At the r²SCAN level, AgTlF₂ in Pmmn shows a cell volume V of 135.8 Å³ and a number of atoms in the cell of 8.
According to HSE06, Sn₂SrO₃ in Cmcm has a cell volume V of 454.0 Å³, a number of atoms in the cell of 24 and a volume per atom of 18.92 Å³.
At the r²SCAN level, sodalite-type Al₃Li₄Si₃O₁₂Cl shows a cell volume V of 598.0 Å³, a number of formula units Z of 2 and a volume per atom of 13.00 Å³.
At the SCAN level, Ni2AuIn in P4/mmm shows a cell volume V of 56.18 Å³ and a number of atoms in the cell of 4.
At the PET-OMat-S (machine-learned potential) level, GeSi₅ in P2₁/m shows a cell volume V of 250.6 Å³ and a number of atoms in the cell of 12.
According to r²SCAN, VMn₂Ge in Fm-3m has a cell volume V (Z = 4) of 223.0 Å³.
According to r2SCAN+rVV10, Al₂Cu₂Te₃Se in C2 has a cell volume V of 408.8 Å³, a number of formula units Z of 2 and a volume per atom of 25.55 Å³.
According to PBE, InBr in Pm-3m has a cell volume V of 64.31 Å³ and a number of formula units Z of 1.
According to rev-vdW-DF2, orthorhombic SnSe in Pnma has a cell volume V (Z = 4) of 218.8 Å³.
At the PBEsol level, KNa3Mg4Sb4 in I4mm shows a cell volume V (24 atoms) of 677.0 Å³ and a volume per atom of 28.21 Å³.
At the PET-OMAD-S (machine-learned potential) level, Li3Ag3Au5 in Cm shows a cell volume V of 350.0 Å³ and a number of atoms in the cell of 22.
At the PBEsol level, NiCoTa₂Si₂ in R3m shows a cell volume V (hexagonal axes) of 262.4 Å³ and a number of atoms in the cell of 18.
According to r²SCAN, Rh₃Y in P6₃/mmc has a cell volume V (Z = 6) of 410.4 Å³ and a volume per atom of 17.10 Å³.
According to r2SCAN0, NbS₂Cl₂ in C2/m has a cell volume V (Z = 4) of 458.6 Å³.
At the PBEsol level, TiHfNiFeO₆ in R3 shows a cell volume V (hexagonal axes, Z = 3) of 318.0 Å³ and a volume per atom of 10.60 Å³.
At the r²SCAN level, ZnPtPdSc in F-43m shows a cell volume V (16 atoms) of 252.3 Å³ and a volume per atom of 15.77 Å³.
According to PBEsol, NbHf₂TiO₈ in Pmmm has a cell volume V (Z = 1) of 140.8 Å³.
At the r2SCAN+U+rVV10 level, Co₁₆MoO₃₇Te₇ in P1 shows a cell volume V (Z = 1) of 744.2 Å³.
According to r2SCAN+rVV10, Ba₆PSe₄ in Cmcm has a cell volume V (Z = 4) of 1641 Å³ and a volume per atom of 37.29 Å³.
According to HSE06, alpha′-Ga₂S₃ in Cc has a cell volume V of 439.7 Å³ and a number of atoms in the cell of 20.
At the N12 level, RuLaCs₂O₆ in I4/mmm shows a cell volume V (Z = 2) of 318.9 Å³.
According to PBEsol, Pd₂Pt₂GeSi₃ in Pm has a cell volume V of 120.5 Å³, a number of atoms in the cell of 8 and a volume per atom of 15.06 Å³.
According to PBE+D3(BJ), CrWAs₂Cl₂ in P-6m2 has a cell volume V (6 atoms) of 102.5 Å³.
At the r²SCAN level, Rh₂Th₃B₂C₃ in I4/mmm shows a cell volume V of 306.0 Å³ and a number of formula units Z of 2.
According to r²SCAN, YNbF6 in P-1 has a cell volume V of 1217 Å³, a number of atoms in the cell of 80 and a volume per atom of 15.21 Å³.
According to r²SCAN, SnSrS₃ in Pnma has a cell volume V (Z = 4) of 459.6 Å³.
At the revPBE+D3 level, Ni₃Ta in P2₁/m shows a cell volume V (Z = 4) of 189.6 Å³ and a volume per atom of 11.85 Å³.
At the PBEsol level, SnGe₆Si₃ in Cm shows a cell volume V of 457.9 Å³ and a number of formula units Z of 2.
At the PBEsol level, RbGeO in I4/mmm shows a cell volume V (12 atoms) of 308.7 Å³.
According to r2SCAN+U, W₅Cr₂O₁₃ in P-1 has a cell volume V of 452.4 Å³, a number of atoms in the cell of 40 and a volume per atom of 11.31 Å³.
According to PET-OMAD-S (machine-learned potential), TaReSi in P-62m has a cell volume V of 131.5 Å³ and a number of atoms in the cell of 9.
According to r2SCAN+D4, (H3O)Cl2 in C2/m has a cell volume V (24 atoms) of 371.5 Å³.